First-principles data

Ta2MoTe6 in P-6m2 / rev-vdW-DF2 / formation energy: -0.3 eV/atom
NiFe3Na4As4 in P-42m, no. 111 / r2SCAN / formation energy: -0.4 eV/atom
Zn8Y3 in Immm, no. 71 / r2SCAN / formation energy: -0.4 eV/atom
SnSrAs2 in R-3m, no. 166 / r2SCAN / formation energy: -0.6 eV/atom
TiCsPSe5 in P-1, no. 2 / r²SCAN+rVV10 / formation energy: -0.9 eV/atom
Tc2YO8 in P-3m1, no. 164 / r²SCAN+rVV10 / formation energy: -2.0 eV/atom
Cu4MnHoP3 in Pnma, no. 62 / r2SCAN / formation energy: -0.6 eV/atom
Ba24Ge7ReO40 in I-4m2, no. 119 / r²SCANh / formation energy: -2.7 eV/atom
CaBa2S3 in P-3m1, no. 164 / PET-OMAD-S (machine-learned potential) / formation energy: -2.1 eV/atom
NaBa2Cu3S5 in C2/m / SCAN / formation energy: -1.2 eV/atom
Zr2PdZn in P4/mmm / rev-vdW-DF2 / formation energy: -0.5 eV/atom
PbGaIO6 in P312, no. 149 / MACE-MPA-0 (machine-learned potential) / formation energy: -1.2 eV/atom
Rb3BS3 in P21/c, no. 14 / r²SCAN+rVV10 / formation energy: -1.2 eV/atom
Mn2AgTlCs4Cl12 in Cmmm, no. 65 / HSE06 / formation energy: -1.6 eV/atom
Rh6TiMg5 in Cmmm, no. 65 / r2SCAN / formation energy: -0.6 eV/atom
Bi5S8 in F-43m, no. 216 / r²SCAN+rVV10 / formation energy: -0.3 eV/atom
SnCuAu2 in R3m, no. 160 / HSE06 / formation energy: 0.0 eV/atom
CaMgSi (calcium magnesium silicide) in Pnma, no. 62 / PBEsol / formation energy: -0.5 eV/atom
FeRbTe2 in C2/c, no. 15 / MACE-MPA-0 (machine-learned potential) / formation energy: -0.4 eV/atom
H3OSbF6 in I213, no. 199 / r²SCAN+rVV10 / formation energy: -2.0 eV/atom
CuIrRuNb in Pmmm, no. 47 / mBEEF (remark: doubtful: it includes the strain energy of another functional's geometry) / formation energy: -0.2 eV/atom
orthorhombic zinc germanium nitride / r2SCAN / formation energy: -0.3 eV/atom
ScZrIn in P63/mmc / WC (remark: doubtful: it includes the strain energy of another functional's geometry) / formation energy: -0.3 eV/atom
UTlK2Se4 in P2/m, no. 10 / r²SCAN+rVV10 / formation energy: -1.3 eV/atom